Calculated properties

Crystal  Space group  System  Theory  Result  expt.
cubic cesium cadmium chloride (CsCdCl3)  -  -  DFT (PBEsol)  lowest optical phonon frequency at Γ (imaginary shown as negative) 47.85 cm^-1; coefficient of linear expansion at room temperature averaged over the three principal axes 22.14 10⁻⁶/K; heat-capacity-weighted average of the mode Grüneisen parameters at room temperature 1.676; heat capacity at room temperature under constant pressure 125.15 J/(mol K); entropy at 298.15 K 235.50 J/(mol K)  -
tetragonal BaAl₂Te₄  I422, No. 97  -  PET-OMAD-S (machine-learned potential)  lowest optical phonon frequency at Γ (imaginary shown as negative) 26.23 cm^-1; coefficient of linear expansion at room temperature averaged over the three principal axes 18.96 10⁻⁶/K; CTE perpendicular to c at room temperature 24.47 10⁻⁶/K; linear thermal expansion coefficient parallel to the c axis at room temperature 7.935 10⁻⁶/K; heat-capacity-weighted average of the mode Grüneisen parameters at room temperature 1.154; heat capacity at room temperature under constant pressure 168.70 J/(mol K)  -
cubic LiIrIn₂  Fm3̄m, No. 225  -  DFT (PBEsol)  lowest optical phonon frequency at Γ (imaginary shown as negative) 127.8 cm^-1; coefficient of linear expansion at room temperature averaged over the three principal axes 13.37 10⁻⁶/K; heat-capacity-weighted average of the mode Grüneisen parameters at room temperature 2.038; heat capacity at room temperature under constant pressure 96.48 J/(mol K); entropy at 298.15 K 145.68 J/(mol K)  -
half-Heusler LiMgAs  -  -  DFT (PBEsol)  lowest optical phonon frequency at Γ (imaginary shown as negative) 248.3 cm^-1; coefficient of linear expansion at room temperature averaged over the three principal axes 15.46 10⁻⁶/K; heat-capacity-weighted average of the mode Grüneisen parameters at room temperature 1.193; heat capacity at room temperature under constant pressure 68.04 J/(mol K); entropy at 298.15 K 79.20 J/(mol K)  -
cubic MgYAu₂  Fm3̄m, No. 225  -  DFT (r2SCAN)  lowest optical phonon frequency at Γ (imaginary shown as negative) 57.95 cm^-1; coefficient of linear expansion at room temperature averaged over the three principal axes 15.55 10⁻⁶/K; heat-capacity-weighted average of the mode Grüneisen parameters at room temperature 2.179; heat capacity at room temperature under constant pressure 101.00 J/(mol K); entropy at 298.15 K 184.76 J/(mol K)  -
tetragonal In₅P₂As₂Sb  I4̄m2, No. 119  -  DFT (r2SCAN)  lowest optical phonon frequency at Γ (imaginary shown as negative) 37.73 cm^-1; coefficient of linear expansion at room temperature averaged over the three principal axes 4.465 10⁻⁶/K; heat-capacity-weighted average of the mode Grüneisen parameters at room temperature 0.575; heat capacity at room temperature under constant pressure 234.7 J/(mol K); entropy at 298.15 K 376.1 J/(mol K)  -
hexagonal Sc₂NbB₆  P6/mmm, No. 191  -  PET-OMAD-S (machine-learned potential)  lowest optical phonon frequency at Γ (imaginary shown as negative) 260.7 cm^-1; coefficient of linear expansion at room temperature averaged over the three principal axes 6.599 10⁻⁶/K; heat-capacity-weighted average of the mode Grüneisen parameters at room temperature 1.405; heat capacity at room temperature under constant pressure 145.17 J/(mol K); entropy at 298.15 K 101.61 J/(mol K)  -
MoAs2  C2/m  started as C2/m  DFT (r2SCAN)  lowest optical phonon frequency at Γ (imaginary shown as negative) 141.7 cm^-1; coefficient of linear expansion at room temperature averaged over the three principal axes 8.177 10⁻⁶/K; heat-capacity-weighted average of the mode Grüneisen parameters at room temperature 1.602; heat capacity at room temperature under constant pressure 70.98 J/(mol K); entropy at 298.15 K 87.90 J/(mol K)  -
cubic Ti₆InPb  Pm3̄, No. 200  -  DFT (r2SCAN)  lowest optical phonon frequency at Γ (imaginary shown as negative) 84.19 cm^-1; coefficient of linear expansion at room temperature averaged over the three principal axes 9.849 10⁻⁶/K; heat-capacity-weighted average of the mode Grüneisen parameters at room temperature 1.536; heat capacity at room temperature under constant pressure 198.08 J/(mol K); entropy at 298.15 K 265.36 J/(mol K)  -
monoclinic AuGaS₂  Cc, No. 9  -  DFT (r2SCAN)  lowest optical phonon frequency at Γ (imaginary shown as negative) 59.37 cm^-1; coefficient of linear expansion at room temperature averaged over the three principal axes 9.395 10⁻⁶/K; heat-capacity-weighted average of the mode Grüneisen parameters at room temperature 0.479; heat capacity at room temperature under constant pressure 90.68 J/(mol K); entropy at 298.15 K 135.56 J/(mol K)  -
orthorhombic GaAlP₂  Pmm2, No. 25  -  DFT (r2SCAN)  lowest optical phonon frequency at Γ (imaginary shown as negative) 85.55 cm^-1; coefficient of linear expansion at room temperature averaged over the three principal axes 3.962 10⁻⁶/K; heat-capacity-weighted average of the mode Grüneisen parameters at room temperature 0.621; heat capacity at room temperature under constant pressure 84.40 J/(mol K); entropy at 298.15 K 92.52 J/(mol K)  -
PtS-type platinum(II) oxide (PtO)  -  -  DFT (PBEsol)  lowest optical phonon frequency at Γ (imaginary shown as negative) 135.6 cm^-1; coefficient of linear expansion at room temperature averaged over the three principal axes 4.718 10⁻⁶/K; CTE perpendicular to c at room temperature 3.428 10⁻⁶/K; linear thermal expansion coefficient parallel to the c axis at room temperature 7.297 10⁻⁶/K; heat-capacity-weighted average of the mode Grüneisen parameters at room temperature 1.191; heat capacity at room temperature under constant pressure 38.00 J/(mol K)  -
V6RhSi  Pm-3  -  DFT (PBEsol)  lowest optical phonon frequency at Γ (imaginary shown as negative) 167.6 cm^-1; coefficient of linear expansion at room temperature averaged over the three principal axes 7.192 10⁻⁶/K; heat-capacity-weighted average of the mode Grüneisen parameters at room temperature 1.597; heat capacity at room temperature under constant pressure 188.08 J/(mol K); entropy at 298.15 K 205.84 J/(mol K)  -
cubic HfPtCuIn  F4̄3m, No. 216  -  DFT (PBEsol)  lowest optical phonon frequency at Γ (imaginary shown as negative) 98.17 cm^-1; coefficient of linear expansion at room temperature averaged over the three principal axes 12.03 10⁻⁶/K; heat-capacity-weighted average of the mode Grüneisen parameters at room temperature 2.460; heat capacity at room temperature under constant pressure 100.64 J/(mol K); entropy at 298.15 K 173.56 J/(mol K)  -
monoclinic ScWN₃  P2₁/m, No. 11  -  PET-OMAD-S (machine-learned potential)  lowest optical phonon frequency at Γ (imaginary shown as negative) 85.34 cm^-1; coefficient of linear expansion at room temperature averaged over the three principal axes 8.941 10⁻⁶/K; heat-capacity-weighted average of the mode Grüneisen parameters at room temperature 0.893; heat capacity at room temperature under constant pressure 90.15 J/(mol K); entropy at 298.15 K 90.45 J/(mol K)  -
BaSr2O3  P-3m1  -  DFT (r2SCAN)  lowest optical phonon frequency at Γ (imaginary shown as negative) 67.74 cm^-1; coefficient of linear expansion at room temperature averaged over the three principal axes 12.81 10⁻⁶/K; CTE perpendicular to c at room temperature 12.87 10⁻⁶/K; linear thermal expansion coefficient parallel to the c axis at room temperature 12.69 10⁻⁶/K; heat-capacity-weighted average of the mode Grüneisen parameters at room temperature 1.629; heat capacity at room temperature under constant pressure 139.20 J/(mol K)  -
Pd5Al3  Cmmm  -  DFT (PBEsol)  lowest optical phonon frequency at Γ (imaginary shown as negative) 54.83 cm^-1; coefficient of linear expansion at room temperature averaged over the three principal axes 11.39 10⁻⁶/K; heat-capacity-weighted average of the mode Grüneisen parameters at room temperature 2.247; heat capacity at room temperature under constant pressure 191.28 J/(mol K); entropy at 298.15 K 253.04 J/(mol K)  -
BaSrPb  F-43m  -  DFT (PBEsol)  lowest optical phonon frequency at Γ (imaginary shown as negative) 78.63 cm^-1; coefficient of linear expansion at room temperature averaged over the three principal axes 15.65 10⁻⁶/K; heat-capacity-weighted average of the mode Grüneisen parameters at room temperature 1.188; heat capacity at room temperature under constant pressure 75.30 J/(mol K); entropy at 298.15 K 161.94 J/(mol K)  -
orthorhombic NbW  Cmme, No. 67  -  DFT (PBEsol)  lowest optical phonon frequency at Γ (imaginary shown as negative) 99.28 cm^-1; coefficient of linear expansion at room temperature averaged over the three principal axes 5.372 10⁻⁶/K; heat-capacity-weighted average of the mode Grüneisen parameters at room temperature 1.649; heat capacity at room temperature under constant pressure 48.24 J/(mol K); entropy at 298.15 K 63.64 J/(mol K)  -
rhombohedral TaNiSi₄  R3̄m, No. 166  -  DFT (PBEsol)  lowest optical phonon frequency at Γ (imaginary shown as negative) 115.3 cm^-1; coefficient of linear expansion at room temperature averaged over the three principal axes 9.979 10⁻⁶/K; CTE perpendicular to c at room temperature 12.01 10⁻⁶/K; linear thermal expansion coefficient parallel to the c axis at room temperature 5.923 10⁻⁶/K; heat-capacity-weighted average of the mode Grüneisen parameters at room temperature 1.955; heat capacity at room temperature under constant pressure 132.48 J/(mol K)  -
orthorhombic GaB₄P₄Sb  Imm2, No. 44  -  DFT (r2SCAN)  lowest optical phonon frequency at Γ (imaginary shown as negative) 102.7 cm^-1; coefficient of linear expansion at room temperature averaged over the three principal axes 3.421 10⁻⁶/K; heat-capacity-weighted average of the mode Grüneisen parameters at room temperature 0.678; heat capacity at room temperature under constant pressure 174.2 J/(mol K); entropy at 298.15 K 159.3 J/(mol K)  -
δ′-niobium nitride (NbN)  P6₃/mmc, No. 194  -  DFT (PBEsol)  lowest optical phonon frequency at Γ (imaginary shown as negative) 175.9 cm^-1; coefficient of linear expansion at room temperature averaged over the three principal axes 4.724 10⁻⁶/K; CTE perpendicular to c at room temperature 6.186 10⁻⁶/K; linear thermal expansion coefficient parallel to the c axis at room temperature 1.800 10⁻⁶/K; heat-capacity-weighted average of the mode Grüneisen parameters at room temperature 1.652; heat capacity at room temperature under constant pressure 37.18 J/(mol K)  NbN (cubic, Fm-3m): linear thermal expansion coefficient 10.1 10⁻⁶/K (293 to 1273 K); NbN (fcc, Fm-3m): linear thermal expansion coefficient 10.1 10⁻⁶/K; NbN (phase not stated): linear thermal expansion coefficient 10.1 10⁻⁶/K (293 to 543 K), heat capacity 38.99 J/(mol K) (298.15 K)
marcasite-type ruthenium diantimonide (RuSb2)  Pnnm, No. 58  -  DFT (r2SCAN)  lowest optical phonon frequency at Γ (imaginary shown as negative) 93.43 cm^-1; coefficient of linear expansion at room temperature averaged over the three principal axes 6.888 10⁻⁶/K; heat-capacity-weighted average of the mode Grüneisen parameters at room temperature 1.416; heat capacity at room temperature under constant pressure 71.40 J/(mol K); entropy at 298.15 K 99.06 J/(mol K)  -
Ir2Ru  Immm  -  DFT (r2SCAN)  lowest optical phonon frequency at Γ (imaginary shown as negative) 128.6 cm^-1; coefficient of linear expansion at room temperature averaged over the three principal axes 6.564 10⁻⁶/K; heat-capacity-weighted average of the mode Grüneisen parameters at room temperature 2.514; heat capacity at room temperature under constant pressure 73.98 J/(mol K); entropy at 298.15 K 100.14 J/(mol K)  -
tetragonal magnesium tin nitride (MgSnN2)  I4̄2d, No. 122  -  DFT (r2SCAN)  lowest optical phonon frequency at Γ (imaginary shown as negative) 168.8 cm^-1; coefficient of linear expansion at room temperature averaged over the three principal axes 4.171 10⁻⁶/K; heat-capacity-weighted average of the mode Grüneisen parameters at room temperature 0.781; heat capacity at room temperature under constant pressure 73.00 J/(mol K); entropy at 298.15 K 68.60 J/(mol K)  -
tetragonal Pd₂SSe  P4̄m2, No. 115  -  DFT (r2SCAN)  lowest optical phonon frequency at Γ (imaginary shown as negative) 99.15 cm^-1; coefficient of linear expansion at room temperature averaged over the three principal axes 4.953 10⁻⁶/K; heat-capacity-weighted average of the mode Grüneisen parameters at room temperature 0.732; heat capacity at room temperature under constant pressure 91.88 J/(mol K); entropy at 298.15 K 127.04 J/(mol K)  -
Hf2MnRh  P4/mmm  -  DFT (r2SCAN)  lowest optical phonon frequency at Γ (imaginary shown as negative) 85.52 cm^-1; coefficient of linear expansion at room temperature averaged over the three principal axes 7.235 10⁻⁶/K; CTE perpendicular to c at room temperature 7.956 10⁻⁶/K; linear thermal expansion coefficient parallel to the c axis at room temperature 5.794 10⁻⁶/K; heat-capacity-weighted average of the mode Grüneisen parameters at room temperature 1.678; heat capacity at room temperature under constant pressure 96.40 J/(mol K)  -
cotunnite (lead chloride) (PbCl2)  Pnma, No. 62  -  DFT (r2SCAN)  lowest optical phonon frequency at Γ (imaginary shown as negative) 24.91 cm^-1; coefficient of linear expansion at room temperature averaged over the three principal axes 27.57 10⁻⁶/K; heat-capacity-weighted average of the mode Grüneisen parameters at room temperature 1.494; heat capacity at room temperature under constant pressure 75.27 J/(mol K); entropy at 298.15 K 134.70 J/(mol K)  linear thermal expansion coefficient 31 10⁻⁶/K (293 to 393 K), heat capacity 77.1 J/(mol K) (C23, 298.15 K), standard entropy 32.6 cal/(mol K) (single crystal, 298 K)
tetragonal W₂MoPt  P4/mmm, No. 123  -  DFT (PBEsol)  lowest optical phonon frequency at Γ (imaginary shown as negative) 127.2 cm^-1; coefficient of linear expansion at room temperature averaged over the three principal axes 6.556 10⁻⁶/K; heat-capacity-weighted average of the mode Grüneisen parameters at room temperature 2.322; heat capacity at room temperature under constant pressure 99.12 J/(mol K); entropy at 298.15 K 147.36 J/(mol K)  -
orthorhombic hafnium germanate (HfGeO4)  Cmmm, No. 65  -  DFT (PBEsol)  lowest optical phonon frequency at Γ (imaginary shown as negative) 132.0 cm^-1; average electronic part of the relative permittivity 4.686; coefficient of linear expansion at room temperature averaged over the three principal axes 3.471 10⁻⁶/K; heat-capacity-weighted average of the mode Grüneisen parameters at room temperature 0.829; heat capacity at room temperature under constant pressure 112.56 J/(mol K); entropy at 298.15 K 108.96 J/(mol K)  -
AgO  P42/mmc  -  DFT (r2SCAN)  lowest optical phonon frequency at Γ (imaginary shown as negative) 115.9 cm^-1; coefficient of linear expansion at room temperature averaged over the three principal axes 3.139 10⁻⁶/K; heat-capacity-weighted average of the mode Grüneisen parameters at room temperature 0.413; heat capacity at room temperature under constant pressure 44.24 J/(mol K); entropy at 298.15 K 59.26 J/(mol K)  Ag2O2 (P21/c): standard entropy 28 cal/(mol K) (298 K); AgO (P21/c): heat capacity 44 J/(mol K) (298 K)
orthorhombic Ca₃SSe₂  Immm, No. 71  -  DFT (r2SCAN)  lowest optical phonon frequency at Γ (imaginary shown as negative) 114.9 cm^-1; coefficient of linear expansion at room temperature averaged over the three principal axes 13.40 10⁻⁶/K; heat-capacity-weighted average of the mode Grüneisen parameters at room temperature 1.422; heat capacity at room temperature under constant pressure 143.58 J/(mol K); entropy at 298.15 K 195.00 J/(mol K)  -